Computed values

BaCa(CO3)2 (P321), holes by r2SCAN + spin-orbit coupling => absolute Seebeck coefficient S(T = 600 K) at doping level N = 1e+18 cm⁻³ 758 μV K⁻¹, absolute Seebeck coefficient S(T = 600 K) at doping level N = 1e+19 cm⁻³ 559 μV K⁻¹, absolute Seebeck coefficient S(T = 600 K) at doping level N = 1e+20 cm⁻³ 361 μV K⁻¹, absolute Seebeck coefficient S(T = 600 K) at doping level N = 1e+21 cm⁻³ 162 μV K⁻¹
15R-zinc monosulfide, +4.5% biaxial strain in the (0001) plane by DFT (r2SCAN) (remark: doubtful: a label or description may not fit the structure that was computed) => cell length a 3.978 Å, length of lattice vector c 45.61 Å; vs observed: unstrained ZnS (15R, R3m): a = 3.82, c = 46.8 Å (hexagonal axes)
Cr2O(PO4) (C2/c) by hybrid DFT (HSE06) => theoretical smallest direct gap 2.62 eV
beta-Ga2O3 (C2/m), N on O's site next to S on O's site by hybrid DFT (HSE06) (remark: N_O–S_O(+5) may not be converged; the host may rearrange around N_O–S_O(+5)) => metastable (4+/5+) thermodynamic transition level above the valence band edge 1.27 eV, metastable (4+/5+) thermodynamic transition level below the conduction band edge 2.91 eV
NbCoRuSn (F-43m) by r2SCAN shifted to the HSE06 gap => long-wavelength limit of the optical refractive index n_∞ 4.74, high-frequency relative permittivity 22.4, RI at 589 nm 6.38, energy at which direct absorption first reaches 1 per micrometre 1.59 eV, theoretical absorption onset relative to the band gap 0.98 eV, energy at which direct absorption first reaches 10 per micrometre 1.68 eV
TaMnCoAl (F-43m) by r2SCAN0 => theoretical E_g 2.42 eV
Li2MgHgBi2 (P-4m2) by SOGGA => frequency of the lowest Γ-point optical mode (negative values denote imaginary frequencies) 15.54 cm-1
Li2RuF6 (P4_2/mnm) by hybrid DFT (HSE06) => high-frequency relative permittivity 2.45, refraction index 1.57, double refraction 0.037, sub-gap reflectivity R 0.049, α_e 7.53 Å³ per formula unit
NbV5Sn2 (P-4m2), 119Sn Mössbauer spectrum by DFT (r2SCAN) => chemical isomer shift of tin relative to SnO2 or CaSnO3 1.43 mm/s
La3RhZn (Fmmm) by DFT (r2SCAN) => volume magnetization μ_0M 0.019 T, spin polarization of the density of states at the Fermi level 7 %
MgCdZnO3 (P-3m1), -3% uniaxial strain along [0001] by r2SCAN+D4 (remark: without LO-TO splitting) => ω_max(Γ) 622 cm-1
BaCe2Si2S8 (Cc) by r2SCAN+rVV10 shifted to the HSE06 gap => long-wavelength limit of the optical refractive index n_∞ 2.07, high-frequency relative permittivity 4.30, RI at 589 nm 2.12, long-wavelength birefringence 0.048, optical anisotropy Δn (589 nm) 0.052, V-number 36
Y2Pt2Ga (Immm) by DFT (r2SCAN) => real part of the dielectric constant at a wavelength of 633 nm -3.0, imaginary permittivity ε″ at 633 nm 14
CaAuSi2 (P2_1/m) by DFT (r2SCAN) => electric field gradient (EFG) V_zz at calcium nuclei 0.93 ×10²¹ V/m², EFG asymmetry (Ca) 0.55, modulus of the calcium nuclear quadrupole coupling e²Qq/h 0.916 MHz, highest nuclear quadrupole resonance frequency of calcium 0.190 MHz
Zr11Pt4Zn9 (Cmmm) by DFT (r2SCAN) => DOS at the Fermi level 0.52 per eV per atom
inyoite (CaB3O3(OH)5·4H2O) by r2SCAN+D4 => shear modulus (isotropic average) 14.2 GPa, E_iso 37.2 GPa, isotropic transverse contraction ratio 0.311, c11 58.4 GPa, c12 17.6 GPa, c13 23.0 GPa
YNb6Sn6 (P6/mmm), (0001) surface, ending in 2 Sn over Sn and, on the other side, ending in Sn over 3 Nb by DFT (r2SCAN) => mean surface energy γ 1.35 J m-2, average of the principal surface stresses (mean of both faces, tension positive) 3.1 N/m
SrLaAgSi3 (Fmmm) by DFT (r2SCAN) => elastic stiffness constant C44 44.1 GPa, elastic stiffness constant C55 58.0 GPa, elastic stiffness constant C66 47.2 GPa
YRh(BO3)2 (P-3) by DFT (r2SCAN) => mass density 4.39 g/cm³, energy relative to competing phases 162 meV/atom, cohesive energy of the solid 6.30 eV per atom
MgCu2In (Fm-3m) by DFT (r2SCAN) => bulk modulus B_0 94 GPa
C34H26O4 (P-1) by r2SCAN+rVV10 => E_above_hull 226 meV/atom, cohesive energy of the solid 5.29 eV per atom, mass density 1.42 g/cm³
Zr2Fe2Ga (P4/mbm) by r2SCAN + spin-orbit coupling => orbital contribution to the Fe magnetic moment with spins oriented along the c axis 0.047 μ_B, iron orbital moment m_orb for S ∥ a 0.050 μ_B
SrCaZr2O6 (Imm2) by rSCAN => theoretical E_g 4.28 eV
CaSc3Pd8 (R3m) by DFT (r2SCAN) => reflectivity at 450 nm 58 %, reflectivity at 550 nm 60 %, reflectivity at 633 nm 59 %, reflectivity at 650 nm 59 %